TaPaBaS6 (P-31c) was studied in r2SCAN+rVV10, where its calculated lowest direct energy gap with spin–orbit effects equals 1.81 eV.